DFT results

CoNi₃Ag₂ (P2/m) by HSE (remark: doubtful: the cell isn't fully relaxed) → cell volume V 83.21 Å³, number of formula units Z 1, volume per atom 13.87 Å³
LiCa₂CuO₄ (P4/mmm) by r²SCAN → cell volume V (8 atoms) 91.87 Å³
Mg₄Hg₆Te₅S₃Se₂ (C2) by PET-OMAD-S+D3(BJ) (machine-learned potential) → cell volume V 1137 Å³, number of formula units Z 2, volume per atom 28.43 Å³
BiNbO₄ (I4₁/a) by r2SCAN+D3(BJ)-ATM → cell volume V 318.6 Å³, number of formula units Z 4
Ba₆RuPtPd₈Au₈ (P2) by GGA-PBEsol → cell volume V (24 atoms) 496.3 Å³, volume per atom 20.68 Å³
Ir₂Pd (I4/mmm) by GGA-PBE → cell volume V (Z = 2) 88.71 Å³
BaZnS₂O₈ (P3̄) by r²SCAN → cell volume V 159.3 Å³, number of atoms in the cell 12
Pd₂B (Pnnm) by r²SCAN → cell volume V (6 atoms) 76.14 Å³
K₂S₂O₇ (Cm) by r²SCAN → cell volume V 342.1 Å³, number of formula units Z 2
SrMgGa₃ (Cmcm) by r²SCAN → cell volume V 467.8 Å³, number of formula units Z 4, volume per atom 23.39 Å³
ordered Cd₀.₇₅Hg₀.₂₅Se (P4̄3m) by DFT-LDA → cell volume V (8 atoms) 221.5 Å³, volume per atom 27.69 Å³
CsRbHgGe (Ama2) by r2SCAN+rVV10 → cell volume V (16 atoms) 608.0 Å³
Rb₂CuBeCl₆ (P2₁/m) by r2SCAN+rVV10 → cell volume V 521.6 Å³, number of atoms in the cell 20
ScRu₄Sn₆ (I4̄2m) by PET-OMAD-S (machine-learned potential) → cell volume V (Z = 2) 447.1 Å³
GaAl₂P₂Sb (P3m1) by PBEsol+D3(BJ) → cell volume V (6 atoms) 135.5 Å³
MoRh₅IrB₃ (Cmc2₁) by r²SCAN → cell volume V (Z = 4) 474.4 Å³